{"formula": "P4/nmm BiOF(001) on R-3m NaHF2(01-12)", "xc": "r²SCAN+rVV10 with HSE06 band edges", "valence band offset (BiOF relative to NaHF2) [eV]": 2.41}